Simulation summary

formula; symmetry; case; theory; remark; result
CuZn3InS5; P1; In vacancy, site 1a at 0.5 0.06 0.8; r²SCAN with HSE06 band edges; further charges may be stable; "zero-phonon line energy E_ZPL for capture of an electron by the defect with charge +1 1.39 eV; relaxation energy for electron capture in charge state +1 1.29 eV"
stannite GaZn₂CuS₄; -; hydrogen interstitial; r²SCAN with HSE06 band edges; -; "zero-phonon line for hole capture in charge state -1 1.44 eV; relaxation energy for hole capture in charge state -1 0.77 eV; classical NMP hole-capture barrier (initial charge state -1) 0.15 eV; emission maximum assuming radiative hole capture by a center of charge -1 0.68 eV"
T-YTaO4; I41/a; F on O's site; r²SCAN with HSE06 band edges; -; "zero-phonon line for hole capture in charge state 0 4.92 eV; relaxation energy for hole capture in charge state 0 1.04 eV; mean phonon energy ħω for hole capture at q = 0 74 meV; Huang–Rhys factor S (lower bound, hole capture, q = 0) 14.0; classical NMP hole-capture barrier (initial charge state 0) 3.64 eV; emission maximum assuming radiative hole capture by a center of charge 0 3.89 eV"
HfBaN₂; P4/nmm; vanadium-on-hafnium substitution; r²SCAN with HSE06 band edges; -; "zero-phonon line for hole capture in charge state 0 1.38 eV; relaxation energy for hole capture in charge state 0 0.47 eV; mean phonon energy ħω for hole capture at q = 0 71 meV; Huang–Rhys factor S (lower bound, hole capture, q = 0) 6.6; classical NMP hole-capture barrier (initial charge state 0) 0.44 eV; emission maximum assuming radiative hole capture by a center of charge 0 0.91 eV"
chalcopyrite Ga₀.₅Al₀.₅As; -; silicon-on-gallium substitution; r²SCAN with HSE06 band edges; further charges may be stable; "zero-phonon line for hole capture in charge state -1 1.90 eV; relaxation energy for hole capture in charge state -1 1.24 eV; mean phonon energy ħω for hole capture at q = -1 17 meV; Huang–Rhys factor S (lower bound, hole capture, q = -1) 73.8; classical NMP hole-capture barrier (initial charge state -1) 0.09 eV; emission maximum assuming radiative hole capture by a center of charge -1 0.66 eV"
calcium selenate (CaSeO₄); I4₁/a; nitrogen-on-oxygen substitution; r²SCAN with HSE06 band edges; further charges may be stable; "zero-phonon line energy E_ZPL for capture of an electron by the defect with charge 0 2.89 eV; relaxation energy for electron capture in charge state 0 2.53 eV"
layered perovskite Ti₂Ca₃O₇; -; nickel-on-titanium substitution; r²SCAN with HSE06 band edges; -; "zero-phonon line energy E_ZPL for capture of an electron by the defect with charge 0 2.08 eV; relaxation energy for electron capture in charge state 0 1.00 eV; avg. phonon energy (e⁻ capture at q = 0) 79 meV; HR factor S, lower limit (e⁻ capture, charge state 0) 12.6; luminescence peak if a centre of charge 0 captures an electron radiatively 1.09 eV"
ordered Mg₀.₅Hg₀.₂₅Cd₀.₂₅S; I-42m; lithium-on-mercury substitution; r²SCAN with HSE06 band edges; -; "zero-phonon line energy E_ZPL for capture of an electron by the defect with charge 0 1.99 eV; relaxation energy for electron capture in charge state 0 0.83 eV; avg. phonon energy (e⁻ capture at q = 0) 26 meV; HR factor S, lower limit (e⁻ capture, charge state 0) 32.2; classical ΔE_b for nonradiative electron capture at charge 0 0.41 eV; luminescence peak if a centre of charge 0 captures an electron radiatively 1.16 eV"